When electrons in PdBr2 in C2/c is calculated with r2SCAN + spin-orbit coupling (remark: The undoped crystal's own electrons and holes change the coefficient by 10 μV/K or more up to 10¹⁹ per cm³ at 900 K, and the second set's often at heavier doping and lower temperature too. Those values hang on the gap, and on giving electrons and holes the same relaxation time. r2SCAN usually makes a gap too narrow. HSE06 gives these bands a gap of 1.84 eV), the Seebeck coefficient at 600 K and a carrier concentration of 1e+18 cm⁻³ is -638 uV/K, the Seebeck coefficient at 600 K and a carrier concentration of 1e+19 cm⁻³ is -450 uV/K, the Seebeck coefficient at 600 K and a carrier concentration of 1e+20 cm⁻³ is -260 uV/K and the Seebeck coefficient at 600 K and a carrier concentration of 1e+21 cm⁻³ is -109 uV/K.
When hole transport in Ag$_2$SiS$_3$ in Cc is calculated with HSE06 + spin-orbit coupling, the Seebeck coefficient at 600 K and a carrier concentration of 1e+18 cm⁻³ is 773 uV/K, the Seebeck coefficient at 600 K and a carrier concentration of 1e+19 cm⁻³ is 575 uV/K, the Seebeck coefficient at 600 K and a carrier concentration of 1e+20 cm⁻³ is 377 uV/K and the Seebeck coefficient at 600 K and a carrier concentration of 1e+21 cm⁻³ is 179 uV/K.